DFT-r2SCAN run on CaCuLuS2Se in Cmcm finished: electron mass (along a) = 0.35 m_e, electron mass (along c) = 1.2 m_e, electron mass (along b) = 1.8 m_e
DFT-r2SCAN run on CsCuF6Ga in Imma finished: electron mass (along a) = 4.8 m_e, electron mass (along b) = 38 m_e, electron mass (along c) = 45 m_e
DFT-r2SCAN run on AgCa2O6Ru in R3 finished: electron mass (in the ab plane) = 2.2 m_e, electron mass (along c) = 1.2 m_e
DFT-r2SCAN run on AmFr2O12Te3 in R-3m finished: electron mass (in the ab plane) = 6.7 m_e, electron mass (along c) = 4.1 m_e